First-principles data

Calculations on Ga2TeSe2 in #109 with r²SCAN yield a powder d of 6.44 pm/V, a largest d with pump and harmonic polarised alike of 15.2 pm/V and a Miller ratio of 0.040 pm/V.

Calculations on potassium dibromotetranitroplatinate(IV) in #14 with r²SCAN yield a rms displacement at 298 K (N, a) of 0.135 Å, a rms displacement at 298 K (N, b) of 0.135 Å, a rms displacement at 298 K (N, c) of 0.132 Å, a rms displacement at 298 K (Br, a) of 0.124 Å, a rms displacement at 298 K (Br, b) of 0.147 Å and a rms displacement at 298 K (Br, c) of 0.148 Å.

Calculations on RbMnCl3 in P4/mbm (spins parallel) with N12 yield a largest spin moment on one atom of 4.417 μB. Experimentally, RbMnCl3 (phase not stated) has an ordered moment of 3.9 μB (for Mn, 4.2 K, from (100)+(003)+(101) magnetic lines, neutron diffraction).

With r²SCAN, we obtain for LaCuMgS3 in #11 (300 K) a frequency below which heat is carried in 100 nm grains (50%) of 56 cm-1 and a frequency below which heat is carried in 100 nm grains (90%) of 172 cm-1.

With r2SCAN+U, we obtain for AgMn(PO4)2 in #12 a Neel temperature of 91 K, a mean field temperature of 167 K, a Curie Weiss temperature of -65 K, a magnon bandwidth of 92 meV, a fastest magnon speed of 16 km/s and a slowest magnon speed of 4.7 km/s.

With r2SCAN+U, we obtain for AgCo(SO4)2 in #12 a field gradient Vzz (S) of 0.31 ×10²¹ V/m², a field gradient's asymmetry (S) of 0.62, a quadrupole coupling size (S) of 0.528 MHz and a highest NQR line (S) of 0.280 MHz.

Calculations on Ca2SnF8 in #12 (+0.75% shear, axes [010] and [001]) with GGA-PBEsol (remark: without LO-TO splitting) yield a top optical phonon of 604 cm⁻¹.

With r²SCAN, we obtain for scandium sesquiselenide in #12 an elastic constant (C44) of 35.3 GPa, an elastic constant (C55) of 35.8 GPa, an elastic constant (C66) of 37.9 GPa, an elastic constant (C15) of -4.3 GPa, an elastic constant (C25) of 5.7 GPa and an elastic constant (C35) of 0.3 GPa.

With r2SCAN+rVV10, we obtain for the yttrium orthoaluminate (100)/rhodium(111) interface a spacing of 2.06 Å.

Calculations on L12 Fe3Ge with GGA-PBEsol yield an electron phonon coupling lambda (carriers by spin, minority) of 0.67 and a transport electron phonon coupling (carriers by spin, minority) of 0.65.

With HSE06 with spin–orbit coupling, we obtain for Ag2ZnSnTe4 in I-4 a undoped Seebeck coefficient with scattering by density of states (600 K) of -556 μV/K and a undoped Seebeck coefficient with scattering by density of states (900 K) of -351 μV/K.

Calculations on AgCd2GaSe2S2 in #8 with r2SCAN+rVV10 (remark: without LO-TO splitting) yield a top optical phonon of 353 cm⁻¹.

Calculations on the HfTi4Mn2(10-14) surface in #166 with r²SCAN yield a work function of 3.43 eV.

With r²SCAN, we obtain for Y2InN in #166 an energy of formation of -1.20 eV per atom.

Calculations on holes in C2H6BiN9OS in P-1 with r2SCAN with spin–orbit coupling yield a Seebeck coefficient at 900 K (doping 1e+18 per cm³) of 736 μV/K, a Seebeck coefficient at 900 K (doping 1e+19 per cm³) of 538 μV/K, a Seebeck coefficient at 900 K (doping 1e+20 per cm³) of 339 μV/K and a Seebeck coefficient at 900 K (doping 1e+21 per cm³) of 139 μV/K.

With r2SCAN+rVV10, we obtain for a 2D sheet of MgMn2O8 in #164 (1L nanosheet) a cleavage energy of 0.34 J/m².

With r²SCAN, we obtain for CaNiRuGe2 in I-4m2 a bulk modulus of 107 GPa.

With HSE, we obtain for Ir7In in #225 (remark: doubtful) a density of states within about 0.2 eV of the Fermi level of 0.688 states/eV per atom.

Calculations on Na4Sm3TmS8 in #166 with r²SCAN yield an electron density of states mass of 0.71 m_e, an effective density of conduction states at 300 K of 1.5e+19 per cm³, a distance to the next conduction band of 0.04 eV, a hole mass of 1.2 m_e, a hole density of states mass of 2.6 m_e and an effective density of valence states at 300 K of 1.1e+20 per cm³.

Calculations on Mg2Au3In in #123 with r²SCAN yield a quadrupole coupling size (In) of 87.9 MHz and a highest NQR line (In) of 14.6 MHz.

With r2SCAN with spin–orbit coupling, we obtain for conduction-band electrons in BaTiGeO5 in #15 a Seebeck coefficient at 600 K (doping 1e+18 per cm³) of -711 μV/K, a Seebeck coefficient at 600 K (doping 1e+19 per cm³) of -513 μV/K, a Seebeck coefficient at 600 K (doping 1e+20 per cm³) of -319 μV/K and a Seebeck coefficient at 600 K (doping 1e+21 per cm³) of -141 μV/K.

With r²SCAN, we obtain for the Mo3Pd25In4(111) surface in #221 a surface energy of 1.55 J/m².

With HSE, we obtain for CsFePuCl6 in C2 a sizes of the largest moments within atomic spheres (Pu) of 4.70 μB and a sizes of the largest moments within atomic spheres (Fe) of 3.61 μB.

Calculations on a Hf substitutional on Mo in molybdenite (moly disulfide) in #194 with r2SCAN+rVV10 with HSE06 band edges yield a zero phonon line (hole capture at charge -2) of 0.78 eV, a relaxation energy (hole capture at charge -2) of 0.01 eV, an emission peak if radiative (hole capture at charge -2) of 0.76 eV and an emission width at 300 K (hole capture at charge -2) of 0.06 eV.

With OFR2, we obtain for CrGa2 in #191 an energy of formation of 0.15 eV per atom.

Calculations on Ir3Si in I4/mcm (at 600 K) with r²SCAN (remark: metallic, and in good metals electrons carry most of the heat; by r2SCAN, their part is 9.3 W/(m K) at 300 K; the lattice part leaves out scattering by electrons, so may be too high) yield a lattice thermal conductivity (a) of 2.3 W/(m K), a lattice thermal conductivity (b) of 2.3 W/(m K) and a lattice thermal conductivity (c) of 2.3 W/(m K).

Calculations on a Pb substitutional on Ag in Cs3KAg2Sb2 in #6 (substituted fraction x = 1/8) with DFT-LDA yield a theoretical gap between filled and empty levels of 0.000 eV.

With r²SCAN, we obtain for Y-124 in #65 a permittivity at 633 nm (ε1) of 1.7 and a permittivity at 633 nm (ε2) of 4.7.

With r2SCAN+rVV10, we obtain for Ba3GeS5 in I4/mcm (at 300 K) a lattice thermal conductivity (a) of 0.75 W/(m K), a lattice thermal conductivity (b) of 0.75 W/(m K) and a lattice thermal conductivity (c) of 0.85 W/(m K).

With r2SCAN+D3(BJ), we obtain for ZrTi3Se8 in #10 a volume of 22.7 Å³ per atom.

Calculations on amorphous lanthanum silicon oxynitride (La0.53Si0.47O1.305N0.287) with r2SCAN+rVV10 (remark: a learned potential made the glass) yield a density of 4.974 g/cm³, a Young's modulus of 88.589 GPa, a mean coordination of the cations of 5.709, a mean bond length of 2.247 Å and a formation energy of -3.079 eV/atom.

Calculations on C9H12CuN4O6 in P-1 with r2SCAN+rVV10 yield an energy of formation of -0.45 eV per atom.